Computed values

a-Al–Hf–O (25 at.% Al, 12.5 at.% Hf and 62.5 at.% O), oxygen self-interstitial, mean over sites, Fermi level at the valence band's top, against O2 molecules | hybrid DFT (HSE06) (remark: this method failed its lab check; a learned potential made the glass) | formation energy of the defect with charge 0 1.04 eV | formation energy of the defect with charge -1 3.16 eV | formation energy of the defect with charge -2 4.73 eV
Sr2MnWO6 [#14], at 600 K | r2SCAN+U | median mean free path of heat carriers 9.7 nm | κ-weighted median phonon speed 2.8 km s⁻¹ | median τ_ph (heat carriers) 3.7 ps
Sr2La2Cr3MoO12 [#12] | r2SCAN+U | mean Sr Bader volume 15.4 Å3 | mean La Bader volume 17.3 Å3 | mean Cr Bader volume 7.4 Å3 | mean Mo Bader volume 9.1 Å3 | mean O Bader volume 11.8 Å3
LiPt2 [#227] | DFT (r2SCAN) | density of states at the Fermi energy including spin-orbit interaction 0.41 per eV per atom | binding energy per atom relative to free atoms (SOC included) 4.40 eV atom⁻¹
wurtzite BeS | DD-RSH-CAM | computed minimum vertical band gap 6.747 eV
zinc-blende SiGe [F-43m], P on Si's site next to a vacancy of Ge, an ordered alloy | hybrid DFT (HSE06) (remark: P_Si–v_Ge(0) can rearrange into a lower defect; P_Si(+1) can rearrange into a lower defect; v_Ge(0) can rearrange into a lower defect) | binding energy (positive if bound) for p-type limit, E_F = E_v 0.63 eV | binding energy (positive if bound) for neutral defects 1.73 eV
PbSi2Ge3 [#20] | DFT (r2SCAN) | bulk elastic modulus 67 GPa
Bi10O12(SeO4)3 [#5], oxygen self-interstitial | hybrid DFT (HSE06) | charge-state transition level (+/0) referenced to the VBM 0.98 eV | charge-state transition level (+/0) under the CBM 2.93 eV | charge-state transition level (0/2-) referenced to the VBM 1.60 eV | charge-state transition level (0/2-) under the CBM 2.31 eV
Rb2MgNp2S6 [#12] | r2SCAN+rVV10 | effective mass of electrons along the crystallographic b axis 3.4 m₀ | electron effective mass along a 9.7 m₀
Cd2SnS2Te [#164] | PET-OMAD-S (machine-learned potential) | Voigt–Reuss–Hill shear modulus 24.53 GPa | Young's modulus E in the Hill approximation 65.11 GPa | C11 96.26 GPa | C12 47.94 GPa | C13 48.68 GPa | C33 83.94 GPa
MgHfNi4 [#216] | hybrid DFT (HSE06) | lowest zone-centre optic mode frequency (negative when imaginary) 95.09 cm⁻¹
ZrTa2B6 [P6/mmm], (10-12) surface | DFT (r2SCAN) | γ_surf 2.50 J/m²